Simulation summary

When Sc3BC3 (Cmcm, orthorhombic) is calculated with r2SCAN, the wavelength of the reflectance dip is 450 nm and the dip reflectivity R_dip is 31 %.